Calculated properties

* HfNbMo₂ (P4/mmm, No. 123): r²SCAN average volume per atom 17.4 Å³ per atom
* yttrium indium oxide (P6₃cm, No. 185): HSE06 enthalpy of formation -2.74 eV/atom
* CaPm3Mn4O12 (Pm): HSE06 (remark: 4f levels left out) theoretical E_g (one spin channel) 4.98 eV
* La₆SbAs₃Te₂ (C2/m, No. 12): r2SCAN+rVV10 mean net atomic charge of La from Bader analysis 1.61 e, mean net atomic charge of Sb from Bader analysis -1.63 e, mean net atomic charge of As from Bader analysis -1.77 e, mean net atomic charge of Te from Bader analysis -1.34 e